Mn3HgS2Te2 (P3m1) by DFT-HSE06 (remark: not the ground state) -> cell volume 225.2 Å³, number of atoms in the cell 8
wurtzite CdTe (P6_3mc, #186) by DFT-HSE06 -> cell volume V (Z = 2) 141.5 Å³
Hf2Al2MgY2BaO12 (I-42d, #122) by HSEsol -> unit cell volume (160 atoms) 2016 Å³
CaSO3 (P2_1/c, #14) by MACE-MPA-0 (machine-learned potential) -> volume of the conventional unit cell (Z = 4) 280.9 Å³
Ti3CoNi2GeSi2 (Pm) by DFT-PBE -> cell volume 120.7 Å³, number of formula units Z 1
BiS (P-3m1, #164) by r2SCAN+D3(BJ) -> unit cell volume 330.6 Å³, number of atoms in the cell 12
ZrHfSe4 (P2_1/m, #11) by PET-MAD-S 1.6+D3(BJ) (machine-learned potential) -> cell volume V 302.9 Å³, number of atoms in the cell 12
RuAg3Cl7 (Cm, #8) by r2SCAN+rVV10 -> volume of the unit cell 491.5 Å³, number of atoms in the cell 22